{"compound": "rock-salt ZrC", "method": "PBEsol", "unit cell volume [Å³]": 101.9, "number of atoms in the cell": 8, "volume per atom [Å³]": 12.74}
{"compound": "Cu2AlBSe4", "space_group": "I-4", "method": "r²SCAN+rVV10", "unit cell volume (16 atoms) [Å³]": 303.8, "volume per atom [Å³]": 18.99}
{"compound": "CSiO4", "space_group": "C222_1", "method": "SevenNet-l3i5+D3(BJ) (machine-learned potential)", "unit cell volume (24 atoms) [Å³]": 249.0}
{"compound": "Al5BP6", "space_group": "P31m", "method": "LDA", "unit cell volume [Å³]": 220.7, "number of formula units Z": 1}
{"compound": "K2CuSbCl6", "space_group": "Fm-3m", "method": "r²SCAN+rVV10", "unit cell volume (40 atoms) [Å³]": 1052, "volume per atom [Å³]": 26.29}
{"compound": "1T-TaTe2", "space_group": "P-3m1", "method": "HSE06+D3(BJ)", "unit cell volume (Z = 1) [Å³]": 73.19}
{"compound": "titanium aluminum carbide Ti5Al3C", "space_group": "P6_3/mcm", "method": "r2SCAN", "unit cell volume (Z = 2) [Å³]": 274.6}
{"compound": "Zn3CdSSe2Te", "space_group": "P1", "method": "PET-MAD-S 1.6 (machine-learned potential)", "unit cell volume [Å³]": 197.3, "number of atoms in the cell": 8}
{"compound": "calcium lanthanum iridium oxide Ca2LaIrO6", "space_group": "P2_1/c", "method": "r2SCAN", "unit cell volume [Å³]": 274.2, "number of formula units Z": 2, "volume per atom [Å³]": 13.71}
{"compound": "titanium aluminum carbide Ti2AlC", "space_group": "R-3m", "method": "AM05", "unit cell volume (hexagonal axes) [Å³]": 164.1, "number of atoms in the cell": 12, "volume per atom [Å³]": 13.68}
{"compound": "copper silicide Cu6Si", "space_group": "Cmcm", "method": "r2SCAN", "unit cell volume (84 atoms) [Å³]": 967.7}
{"compound": "Zn3AlGa4", "space_group": "R-3m", "method": "r2SCAN", "unit cell volume (hexagonal axes) [Å³]": 389.5, "number of atoms in the cell": 24, "volume per atom [Å³]": 16.23}
{"compound": "Os4Al", "space_group": "I4/m", "method": "optPBE-vdW", "unit cell volume [Å³]": 145.0, "number of formula units Z": 2}
{"compound": "InAsSe3", "space_group": "Cmc2_1", "method": "rev-vdW-DF2", "unit cell volume [Å³]": 497.6, "number of atoms in the cell": 20}
{"compound": "NaMo3Re3Te6Se2", "space_group": "R3", "method": "r²SCAN+rVV10", "unit cell volume (hexagonal axes) [Å³]": 1074, "number of formula units Z": 3, "volume per atom [Å³]": 23.87}
{"compound": "Mg6S5Se", "space_group": "R3m", "method": "PET-OMAD-S (machine-learned potential)", "unit cell volume (hexagonal axes) [Å³]": 831.9, "number of formula units Z": 3, "volume per atom [Å³]": 23.11}
{"compound": "manganese tungsten oxide Mn2WO5", "space_group": "C2/m", "method": "r²SCAN+U", "unit cell volume (32 atoms) [Å³]": 413.1}
{"compound": "strontium indium sulfide SrIn2S4", "space_group": "I422", "method": "HSE06", "unit cell volume (Z = 2) [Å³]": 369.0}
{"compound": "galena (PbS)", "space_group": "Fm-3m", "method": "PBEsol", "unit cell volume [Å³]": 204.8, "number of formula units Z": 4}
{"compound": "Cu", "space_group": "Fm-3m", "method": "RPBE", "unit cell volume (4 atoms) [Å³]": 49.75}
{"compound": "intermetallic CaSnBi2", "space_group": "P4/mmm", "method": "r²SCAN+rVV10", "unit cell volume [Å³]": 119.2, "number of formula units Z": 1}
{"compound": "Ca2CdTeO6", "space_group": "R3", "method": "r2SCAN", "unit cell volume (hexagonal axes) [Å³]": 396.0, "number of atoms in the cell": 30}
{"compound": "barium gallium tantalum oxide Ba2GaTaO6", "space_group": "P4/mmm", "method": "r2SCAN", "unit cell volume [Å³]": 133.1, "number of formula units Z": 1}
{"compound": "sodium magnesium fluoride NaMgF3", "space_group": "Pm-3m", "method": "HSE06", "unit cell volume [Å³]": 59.65, "number of atoms in the cell": 5, "volume per atom [Å³]": 11.93}